DFT results

K2P2S6 in #71, hole carriers by r2SCAN+SOC => thermopower at 300 K for a doping level of 1e+18 cm⁻³ 622 uV/K, thermopower at 300 K for a doping level of 1e+19 cm⁻³ 424 uV/K, thermopower at 300 K for a doping level of 1e+20 cm⁻³ 227 uV/K, thermopower at 300 K for a doping level of 1e+21 cm⁻³ 53 uV/K